Calculated properties

We ran r²SCAN on Ba2CaO15Sr2Ti5 in Pm and found that its shear modulus G is 65.9 GPa, its Young's modulus (Y) is 169 GPa, its Poisson ratio is 0.28, its density is 5.23 g cm⁻³, its bulk modulus is 122 GPa and its universal elastic anisotropy (AU) is 1.3.
We ran r²SCAN on ZrCoSi2 in R-3m and found that its softest optical mode frequency at q = 0 (negative if unstable) is 186.4 cm⁻¹, its ab-plane electron-phonon resistivity at 300 K is 18.88 μΩ·cm, its phonon-limited resistivity along the c axis at 300 K is 35.52 μΩ·cm, its λep is 0.418 and its electronic mean free path at T = 300 K is 5.247 nm.
We ran r2SCAN+SOC on Ba3OSi in Imma and found that its spin splitting of the valence band is 0.00 meV, its linear-in-k valence-band spin-splitting parameter is 0.00 eV Å, its spin-splitting energy ΔE (CB) is 0.00 meV and its spin-splitting coefficient α for conduction electrons is 0.00 eV Å.
We ran GGA-PBEsol on InAlPAs in Pmm2 (+1.5% uniaxial strain along [001], other dimensions held) and found that its calculated direct band gap is 0.761 eV.
We ran r²SCAN on AlCoY3 in C2/m and found that its density is 4.72 g cm⁻³.
When the Al–B antisite pair in mullite-type Al5BO9 (charge: 0) is calculated with r²SCAN, the swap energy ΔE_swap for two nearby atoms is 2.83 eV.
We ran HSE on B on Si's site next to Ga on Si's site in 4H-SiC in P63mc and found that its total magnetisation (charge state 0) is 0 μB, its total magnetisation (charge state -1) is 1 μB and its total magnetisation (charge state -2) is 0 μB.
We ran HSE on the point defect S(F) in BaF8Sr3 in Pm-3m (remark: further charges may be stable) and found that its (3+/2+) level relative to the valence band maximum is 2.44 eV, its (3+/2+) level's depth below the conduction band minimum is 6.18 eV, its (2+/+) level relative to the valence band maximum is 2.69 eV, its (2+/+) level's depth below the conduction band minimum is 5.94 eV, its (+/0) level relative to the valence band maximum is 3.37 eV and its donor ionization energy (+/0) is 5.26 eV.